formula; space group; functional; result
orthorhombic NaOsO3; Pnna; r²SCAN; unit cell volume (20 atoms) 238.0 Å³
rhombohedral AgRhSe2; R-3m; r²SCAN; "unit cell volume (hexagonal axes) 233.2 Å³; number of atoms in the cell 12"
hexagonal WSnS4; P-6m2; r2SCAN+D3(BJ); "volume of the conventional unit cell (Z = 1) 120.4 Å³; volume per atom 20.06 Å³"
cubic KSrMg4; F-43m; MACE-MPA-0 (machine-learned potential); "volume of the conventional unit cell (24 atoms) 777.2 Å³; volume per atom 32.38 Å³"